Calculated properties

* CaAgSb [Pnma]: DFT (r2SCAN) density 5.98 g/cm³, energy above competing phases 7 meV/atom
* Zr2Mo3Ir [P63/mmc]: DFT (r2SCAN) density 10.34 g/cm³, energy above competing phases 26 meV/atom, cohesive energy 6.26 eV/atom, states at Fermi level 0.84 per eV per atom
* Sm3B4N [R-3m]: DFT (PBE) density 7.66 g/cm³, energy above competing phases 127 meV/atom, states at Fermi level 0.33 per eV per atom
* mercurous perrhenate [R-3]: r²SCAN+rVV10 density 6.68 g/cm³, cohesive energy 4.71 eV/atom [observed: HgReO4 (phase not stated): density = 7.23 g/cm³]
* SrBi2Se4 [I-42d]: r²SCAN+rVV10 density 6.73 g/cm³, energy above competing phases 52 meV/atom, cohesive energy 3.50 eV/atom
* SrOsO5 [P2_1/c]: r²SCAN+rVV10 density 5.88 g/cm³, energy above competing phases 27 meV/atom, cohesive energy 5.27 eV/atom
* NaTa2S4 [P-3m1]: r²SCAN+rVV10 density 6.66 g/cm³, cohesive energy 5.62 eV/atom, states at Fermi level 0.34 per eV per atom
* BNT [R3]: r²SCAN+rVV10 density 6.06 g/cm³, energy above competing phases 11 meV/atom, cohesive energy 5.76 eV/atom [observed: Na0.5Bi0.5TiO3 (alloy, rhombohedral perovskite, R3c): density = 6.01 g/cm³ (ceramic, X-ray density, powder XRD Rietveld)]
* Eu4MnS5 [I4]: DFT (PBE) density 5.77 g/cm³, energy above competing phases 61 meV/atom, cohesive energy 4.50 eV/atom, states at Fermi level 0.39 per eV per atom
* NdTl2 [Imma]: DFT (PBE) density 10.40 g/cm³, energy above competing phases 100 meV/atom, states at Fermi level 0.82 per eV per atom
* BaZn2Sn2 [P4/nmm]: DFT (r2SCAN) density 6.56 g/cm³, energy above competing phases -21 meV/atom, cohesive energy 2.77 eV/atom, states at Fermi level 0.25 per eV per atom [observed: density = 6.63 g/cm³ (CaBe2Ge2 type, measured density)]
* potassium hexafluoroprotactinate(V) [Fm-3m]: DFT (r2SCAN) density 2.98 g/cm³, cohesive energy 5.40 eV/atom